DFT results

C20H14ClNO3 (space group P-1, No. 2) by r²SCAN+rVV10 → ΔH_f -0.17 eV per atom
Li7W5O16 (space group P1, No. 1) by r²SCAN+U → ΔH_f -2.23 eV per atom
Ta5Au (space group C2/m, No. 12) by PET-MAD-S 1.6 (machine-learned potential) → ΔH_f -0.06 eV per atom
NaCu3Re4O12 (space group Im-3, No. 204) by DFT (r2SCAN) → ΔH_f -1.38 eV per atom
Al2MoC2 (space group P-6m2, No. 187) by hybrid DFT (HSE06) (remark: doubtful: it includes the strain energy of another functional's geometry) → ΔH_f 0.19 eV per atom
KDySe4 (space group P4/nbm, No. 125) by r²SCAN+rVV10 → ΔH_f -1.37 eV per atom
Y4Ir2Zn (space group R-3m, No. 166) by DFT (r2SCAN) → ΔH_f -0.70 eV per atom
Sr2ZnGa (space group Fm-3m, No. 225) by DFT (r2SCAN) → ΔH_f -0.29 eV per atom
RbAg2TlSe2 (space group P-3m1), P-3m1 order with 62% unlike pairs by mBEEF (remark: doubtful: it includes the strain energy of another functional's geometry) → ΔH_f -0.53 eV per atom
Ag2PbBi2Te2 (space group R-3m) by r²SCANh → ΔH_f -0.14 eV per atom
Mo2Ge3 (space group I4/mmm, No. 139) by optPBE-vdW → ΔH_f 0.06 eV per atom
Zr2Nb2C3O (space group R-3m, No. 166) by DFT (r2SCAN) → ΔH_f -1.29 eV per atom
YNiCu (space group Pmma, No. 51) by DFT (LDA) (remark: doubtful: it includes the strain energy of another functional's geometry) → ΔH_f -0.30 eV per atom
Hf2SnGeO8 (space group Cmm2, No. 35) by DFT (r2SCAN) → ΔH_f -2.74 eV per atom
AgMnTe4 (space group C2/m) by r²SCAN+rVV10 → ΔH_f -0.18 eV per atom
ZrRuCoGa (space group F-43m, No. 216) by RPA@PBEsol (remark: doubtful: it includes the strain energy of another functional's geometry) → ΔH_f -0.53 eV per atom